First-principles data

r²SCAN predicts that In4NAs3 [Cm, no. 8] has a cell volume of 395.4 Å³, a number of formula units Z of 2 and a volume per atom of 24.71 Å³. r²SCAN gives Ga2Cu [Fm-3m, no. 225] a cell volume of 190.1 Å³ and a number of formula units Z of 4.